First-principles data

crystal; space group; theory; remark; enthalpy of mixing ΔH_mix from the P1 end members CuInSeS and CuInTeS [meV per atom]
Cu₂In₂TeSeS₂; P1, no. 1; B3LYP+SOC; doubtful: the k-mesh, or the interpolation on it, may be too coarse; 3.568